LDA predicts that AsBN2 (R3m) has a unit cell volume (hexagonal axes) of 142.2 Å³ and a number of formula units Z of 3.
r2SCAN+U predicts that FeMn2O6 (P1) has a unit cell volume (Z = 2) of 168.7 Å³.
r²SCAN predicts that ZnHf5 (P4/mmm) has a unit cell volume of 126.5 Å³ and a number of atoms in the cell of 6.
HISS predicts that PdBaGe3 (Fmm2) has a volume of the unit cell (Z = 4) of 429.4 Å³.
r²SCAN gives Ti2ZrH3 (R-3m) a unit-cell volume (hexagonal axes, Z = 6) of 397.1 Å³.
PET-OMat-S+D3(BJ) (machine-learned potential) gives Hg2SeS (P21/m) a volume of the unit cell of 203.6 Å³, a number of formula units Z of 2 and a volume per atom of 25.45 Å³.
r²SCAN predicts that CoMnCaGe2 (P4/mmm) has a conventional cell volume (Z = 4) of 346.8 Å³.
r2SCAN+rVV10 predicts that Sr4Te3 (R-3m) has a cell volume V (hexagonal axes, Z = 3) of 855.6 Å³.
MACE-MPA-0 (machine-learned potential) gives ordered In0.5Al0.5Sb (R3m) a volume of the unit cell (hexagonal axes) of 394.6 Å³ and a number of atoms in the cell of 12.
r2SCAN+rVV10 gives InAuTe2 (P4_2/mbc) a unit cell volume (Z = 4) of 484.8 Å³.
r²SCAN gives ScYO3 (R-3) a cell volume (hexagonal axes, Z = 6) of 391.2 Å³.
r2SCAN+rVV10 predicts that NaInCl4 (C2/m) has a unit cell volume of 301.2 Å³ and a number of formula units Z of 2.
GGA-PBEsol predicts that Mn3CoNi4 (P4/mmm) has a unit cell volume of 83.92 Å³ and a number of formula units Z of 1.
r²SCAN predicts that ordered Hf1.5Zr1.5Rh2Cu (I4/mmm) has a unit-cell volume (24 atoms) of 414.7 Å³.
GGA-PBEsol gives RhZn7 (Fm-3m) a cell volume V (Z = 4) of 433.0 Å³.
PET-MAD-S 1.6 (machine-learned potential) gives MoSn2 (P6222) a unit cell volume (Z = 3) of 174.2 Å³.
r²SCAN predicts that ScZnCuS3 (R3m) has a unit cell volume (hexagonal axes) of 334.6 Å³ and a number of formula units Z of 3.
GGA-PBEsol gives tetragonal WO3 (P4/nmm) a conventional cell volume of 111.5 Å³ and a number of formula units Z of 2.
rVV10 predicts that NiFeSe4 (C2/m) has a unit cell volume (12 atoms) of 231.7 Å³ and a volume per atom of 19.31 Å³.
MEAM (force field) gives FeNb8 (Fmmm) a unit cell volume of 618.5 Å³ and a number of formula units Z of 4.
r²SCAN gives ReWN2 (P6_3/mmc) a volume of the conventional unit cell of 166.7 Å³ and a number of formula units Z of 4.
rSCAN gives InCaGeH (P3m1) a unit cell volume of 81.00 Å³, a number of formula units Z of 1 and a volume per atom of 20.25 Å³.
r2SCAN+rVV10 gives SnFeAs (P2_13) a cell volume V of 240.1 Å³ and a number of formula units Z of 4.
r2SCAN+D3(BJ) gives GaAlAsSb (Cm) a cell volume V of 163.9 Å³ and a number of formula units Z of 2.